crystal; space group; functional; result
MnRuNiAl; F-43m; SCAN+rVV10; conventional cell volume (Z = 4) 199.0 Å³
Nb₂RhCu; P4/mmm; r2SCAN; "unit-cell volume 60.60 Å³; number of atoms in the cell 4"